We ran PET-OMat-S (machine-learned potential) on Zn2CdS2Se [Imm2] and found that its conventional cell volume is 278.0 Å³ and its number of formula units Z is 2.